Simulation summary

Calculations on fluorite-type PtAl$_2$ with PET-OMAD-S (machine-learned potential) (remark: without LO-TO splitting) yield a maximum zone-center phonon frequency (no LO-TO splitting) of 294 1/cm.
With r²SCAN+D4, we obtain for LaSCl (space group No. 129) (remark: without LO-TO splitting) a maximum zone-center phonon frequency (no LO-TO splitting) of 280 1/cm.
With PET-OMAD-S (machine-learned potential), we obtain for SrCd$_2$Si$_2$ (space group No. 139) (remark: without LO-TO splitting) a maximum zone-center phonon frequency (no LO-TO splitting) of 422 1/cm.
Calculations on In2GaN3 (space group Immm) with GGA-PBEsol (remark: without LO-TO splitting) yield a maximum zone-center phonon frequency (no LO-TO splitting) of 538 1/cm.
Calculations on MoVC$_2$ (space group No. 160) with GGA-PBEsol (remark: without LO-TO splitting) yield a maximum zone-center phonon frequency (no LO-TO splitting) of 648 1/cm.
With r2SCAN meta-GGA, we obtain for Cs$_3$PO$_4$ (space group No. 44) (remark: without LO-TO splitting) a maximum zone-center phonon frequency (no LO-TO splitting) of 988 1/cm.
With r2SCAN meta-GGA, we obtain for ErAlO$_3$ (space group No. 62) (remark: without LO-TO splitting) a maximum zone-center phonon frequency (no LO-TO splitting) of 738 1/cm.
Calculations on CoCuAl$_2$ (space group No. 225) with GGA-PBEsol (remark: without LO-TO splitting) yield a maximum zone-center phonon frequency (no LO-TO splitting) of 331 1/cm.